Simulation summary

Calculations on O3-type KCrO2 with DFT-PBEsol (remark: not the ground state) yield a cell volume V (hexagonal axes, 12 atoms) of 142.2 Å³ and a volume per atom of 11.85 Å³.
With DFT-PBE, we obtain for AuBe in R-3m a unit cell volume (hexagonal axes, 6 atoms) of 80.79 Å³.
With DFT-PBEsol, we obtain for rock-salt ScP in Fm-3m a unit-cell volume of 144.8 Å³, a number of formula units Z of 4 and a volume per atom of 18.10 Å³.
Calculations on RuAl2Sn4 in I4/mmm with DFT-r2SCAN yield a unit cell volume of 624.4 Å³ and a number of atoms in the cell of 28.
Calculations on CdHgO2 in P4/mmm with SevenNet-l3i5 (machine-learned potential) yield a unit cell volume of 57.44 Å³ and a number of formula units Z of 1.
With DFT-r2SCAN, we obtain for Cd6TeSe5 in P31m a unit-cell volume of 358.3 Å³ and a number of formula units Z of 1.
Calculations on Ca2Bi2Mg2O9 in P-3c1 with DFT-r2SCAN yield a cell volume of 393.3 Å³, a number of formula units Z of 2 and a volume per atom of 13.11 Å³.
With DFT (LDA), we obtain for Ru5Ni in P-6m2 a volume of the unit cell of 76.33 Å³ and a number of atoms in the cell of 6.